Computed values

r2SCAN+rVV10 gives C8H23AgN2O5 (P-1, #2) a unit cell volume of 634.1 Å³ and a number of formula units Z of 2. PET-MAD-S 1.6 (machine-learned potential) gives Ta3C2Si (P6_3/mmc, #194) a unit cell volume of 152.3 Å³ and a number of atoms in the cell of 12. r2SCAN predicts that Ti3Si (Cmcm, #63) has a unit-cell volume (Z = 4) of 259.2 Å³. r2SCAN+rVV10 gives K3FeO4 (I-42m, #121) a volume of the conventional unit cell (Z = 2) of 291.2 Å³.